DFT results

Holes in ZnPtF6 (R-3) was studied in r2SCAN + spin-orbit coupling (remark: The holes are so heavy that they may hop rather than move in bands, which the calculation assumes), where its thermoelectric power (TEP) at 600 K with doping of 1e+18 per cubic centimetre equals 859 uV/K, its thermoelectric power (TEP) at 600 K with doping of 1e+19 per cubic centimetre equals 660 uV/K, its thermoelectric power (TEP) at 600 K with doping of 1e+20 per cubic centimetre equals 462 uV/K and its thermoelectric power (TEP) at 600 K with doping of 1e+21 per cubic centimetre equals 260 uV/K.